Computed values

compound  space group  functional  result
Sr2Al2SnSi  Imm2  DFT (r2SCAN)  net spin moment 0.00 Bohr magnetons per atom
TiSb2O6  P3  r²SCAN+rVV10  VB1–VB2 splitting at the VBM 1.92 eV; minimum energy separation to the next conduction band for states near the CBM 0.72 eV; minimum energy spacing between the highest and second-highest valence bands near the band edge 1.82 eV